First-principles data

Crystal  Space group  Theory  Magnetocrystalline anisotropy energy per unit volume [MJ/m³]  Magnetic anisotropy ΔE [meV per magnetic atom]
Cr2IrB2  Immm, No. 71  r2SCAN + SOC  10.1  1.7
Zr2FeIr  P4/mmm, No. 123  r2SCAN + SOC  -0.60  -0.26